First-principles data

[r2SCAN+rVV10 with HSE06 band edges] BiScTe3 [R3m], interstitial H: ZPL energy for electron capture by the 0 charge state = 0.73 eV, reorganisation energy λ for electron capture by a centre of charge 0 = 0.43 eV, mean phonon energy ħω for electron capture at q = 0 = 37 meV, lower limit of the Huang-Rhys parameter for electron capture at q = 0 = 11.6, classical CC-diagram barrier to nonradiative electron trapping by a defect of charge 0 = 0.05 eV
[r2SCAN meta-GGA] Sr2YCu2AlO7 [Ima2, #46]: spontaneous polarisation = 25.1 μC/cm2, upper-bound estimate of the polarization reversal barrier Eb = 72.0 meV per atom, polar double-well depth (upper bound) = 72.0 meV per atom, upper bound on the ideal switching field = 57.6 MV/cm, excess energy of the non-polar reference phase over the polar crystal = 72.0 meV per atom
[r2SCAN meta-GGA] LuZrSb [I4/mmm, #139], (101)-oriented surface, terminated by half a layer of Zr over Lu: change in distance of the outermost Zr atoms from the slab midplane on relaxation = -0.30 angstrom
[r2SCAN+rVV10] BaCeBeSe4 [P2_1/m, #11]: plasma energy = 2.81 eV, rms electron group velocity at EF = 3.94 ×10⁵ m/s, ρλ = 51.3 ×10⁻¹⁶ Ω m², minimum plasma frequency = 0.16 eV, plasma frequency along the direction where it is highest = 4.86 eV, product of resistivity and electron mean free path along the most favourable axis = 17.3 ×10⁻¹⁶ Ω m²
[r2SCAN with HSE06 band edges] Ba2Mg(BO3)2 [R-3m], Ba vacancy, in the growth that favours it most (remark: further charges may be stable): E_form at the VBM (q = -1) = 3.63 eV, E_form at the VBM (q = -2) = 5.11 eV
[PET-MAD-S 1.6 (machine-learned potential)] ordered Cd0.875Zn0.125S [P3m1, #156]: ΔHf = -0.8 eV per atom
[HSE06 hybrid DFT] Pb6O4(BO3)(NO3) [Pmmn, #59], (001)-oriented surface, terminated by 2 O over N, from the bulk band edges: VBM depth below vacuum = 6.1 eV
[r2SCAN+rVV10] RbTeSe [C2, #5]: average partial charge on rubidium by Bader partitioning = 0.81 e, average partial charge on tellurium by Bader partitioning = -0.01 e, average partial charge on selenium by Bader partitioning = -0.79 e
[r2SCAN and r2SCAN+rVV10] Mg2HgSe3 [Cc]: ε_inf = 5.60, ionic permittivity = 4.40, n = 2.37, optical birefringence = 0.040, normal-incidence reflectivity from ε∞ = 0.165, electronic polarizability αe = 23.4 Å³ per formula unit
[r2SCAN with spin–orbit coupling] YAuGe [P63mc], holes (remark: The undoped crystal's own electrons and holes change the coefficient by 10 μV/K or more up to 10²⁰ per cm³ at 300 K, up to 10²⁰ at 600 K and up to 10²⁰ at 900 K, and the second set's often at heavier doping and lower temperature too. Those values, of which some even have their sign reversed, hang on the overlap, and on giving electrons and holes the same relaxation time. r2SCAN can close a real gap. HSE06 gives these bands no gap): S (300 K, doping 1e+18 cm⁻³) = -28 μV K⁻¹, S (300 K, doping 1e+19 cm⁻³) = -27 μV K⁻¹, S (300 K, doping 1e+20 cm⁻³) = -10 μV K⁻¹, S (300 K, doping 1e+21 cm⁻³) = 14 μV K⁻¹
[r2SCAN meta-GGA] Sr2BiSbO6 [Pn-3], 121Sb Mössbauer spectrum: isomeric shift of Sb referred to InSb = 7.73 mm/s, Sb quadrupole coupling constant = 0.05 mm/s, electric field gradient (EFG) Vzz at antimony nuclei = -0.109 ×10²¹ V/m², electric field gradient asymmetry η at the antimony nucleus = 0.00
[HSE06 with spin–orbit coupling] α-zinc(II) chloride, p-type carriers: S (300 K, doping 1e+18 cm⁻³) = 654 μV K⁻¹, S (300 K, doping 1e+19 cm⁻³) = 457 μV K⁻¹, S (300 K, doping 1e+20 cm⁻³) = 267 μV K⁻¹, S (300 K, doping 1e+21 cm⁻³) = 118 μV K⁻¹
[r2SCAN meta-GGA] Zr2TaC3 [Pnma, #62]: modulus of rigidity = 201 GPa, E = 481 GPa, transverse contraction ratio = 0.20, mass per unit volume = 8.97 g/cc, bulk modulus (K) = 265 GPa, universal elastic anisotropy index = 0.03
[HSE06 with spin–orbit coupling] Si0.8125Ge0.1875–Si0.9375Sn0.0625 heterointerface grown on Si(001): CBM of Si0.9375Sn0.0625 relative to Si0.8125Ge0.1875 = -0.0757 eV, VBM of Si0.8125Ge0.1875 relative to Si0.9375Sn0.0625 = -0.0591 eV, computed energy gap of Si0.8125Ge0.1875 = 0.980 eV, computed energy gap of Si0.9375Sn0.0625 = 0.846 eV
[r2SCAN meta-GGA] TiTa5Ir2 [P-4m2, #115]: electron–phonon mass-enhancement parameter λ = 0.35, share of the total EPC constant due to the three lowest-frequency phonon branches = 12 %, superconducting critical temperature Tc = 0.11 K, Tc (anisotropic) = 0.15 K, critical temperature Tc estimated with McMillan's equation = 0.13 K, superconducting transition temperature from the Allen–Dynes formula = 0.13 K
[HSE06 hybrid DFT] ferric iodate [P6_3, #173], (11-20)-oriented surface, terminated by half a layer of Fe over O, from the bulk band edges: VBM depth below vacuum = 8.5 eV
[HSEsol+SOC] MoCu2 [Fd-3m, #227]: electronic density of states near the Fermi level (within about 0.2 eV) = 0.651 states/eV per atom
[r2SCAN meta-GGA] Ag6InO8Cl [Fm-3m]: density of electronic states at εF = 0.50 per eV per atom
[HSE06 hybrid DFT] Rh2ZnSn4 [R-3m], (10-11) surface, 11.1 Å film (remark: doubtful: it includes the strain energy of another functional's geometry): E_surf = 0.9 J/m^2
[r2SCAN meta-GGA] PdTl2 [I4/mcm]: resistivity–mean free path product along the worst axis = 18.6 ×10⁻¹⁶ Ω m²
[r2SCAN meta-GGA] Ca6Pt3Ag [P2_1/m, #11]: plasma energy = 2.12 eV, rms electron group velocity at EF = 3.15 ×10⁵ m/s, ρλ = 37.4 ×10⁻¹⁶ Ω m², minimum plasma frequency = 1.73 eV, plasma frequency along the direction where it is highest = 2.34 eV, product of resistivity and electron mean free path along the most favourable axis = 30.7 ×10⁻¹⁶ Ω m²
[r2SCAN meta-GGA] U2Ru12Si7 [P-6, #174]: ΔHf = -0.6 eV per atom
[AM05] β-ruthenium tetraphosphide: computed bandgap = 1.1 eV [experimental value: band gap = 0.64 eV (h, triclinic, powder, 400 to 550 K, thermal gap, twice the resistivity activation energy, resistivity vs temperature)]
[r2SCAN+rVV10] cotunnite-type europous chloride: separation of the two highest valence bands in the VBM spin channel = 0.00 eV